DFT results

rev-vdW-DF2 run on TaNbW2Te8 (P-6m2) finished: unit cell volume = 316.0 Å³, number of formula units Z = 1